Crystal	Symmetry	Functional	Remark	Magnetic moment [μB/formula unit]
HgAl₂SiSb₄	I-4, No. 82	r2SCAN meta-GGA	-	0.00
Ti12Sb3Te	Pmmm	r2SCAN meta-GGA	-	9.53
Ba₄Fe	Pm-3m, No. 221	WC	another spin order may be lower	2.05
Ti4MoCAs4	P3m1	DFT (PBEsol)	another spin order may be lower	0.81